At the r²SCAN level, YBr3 (space group Pm-3m) shows a volume of the conventional unit cell (Z = 1) of 172.1 Å³.
At the PBEsol level, Hf3CoNiSi3 (space group Cmc21) shows a volume of the conventional unit cell of 474.2 Å³, a number of atoms in the cell of 32 and a volume per atom of 14.82 Å³.
According to HSE06, K6Si2H5S4F (space group P1) has a volume of the conventional unit cell of 419.0 Å³ and a number of atoms in the cell of 18.
According to r²SCAN, La3Pt7Ga4 (space group C2/m) has a volume of the conventional unit cell of 540.1 Å³ and a number of formula units Z of 2.
According to r²SCAN, Pt6Ga2Al7 (space group R-3) has a volume of the conventional unit cell (hexagonal axes, 45 atoms) of 721.4 Å³.
At the r2SCAN+U+rVV10 level, TiCl3 (space group Cmmm) shows a volume of the conventional unit cell (Z = 2) of 227.0 Å³ and a volume per atom of 28.38 Å³.
At the r²SCAN level, NiPdP (space group P-62m) shows a volume of the conventional unit cell (9 atoms) of 112.2 Å³ and a volume per atom of 12.47 Å³.
At the PET-OMat-S (machine-learned potential) level, Ca2Sn3Zn (space group P1) shows a volume of the conventional unit cell of 160.7 Å³ and a number of atoms in the cell of 6.